First-principles data

Formula  Space group  Method  Result
Pb₃Si₄  R-3m  PET-MAD-S 1.6 (machine-learned potential)  unit cell volume (hexagonal axes, Z = 6) 1208 Å³
monoclinic WO3  P21/c  PET-OMATPES (a learned potential that was trained on r2SCAN), at its own relaxed structure and not DFT's  unit cell volume (Z = 8) 430.1 Å³; volume per atom 13.44 Å³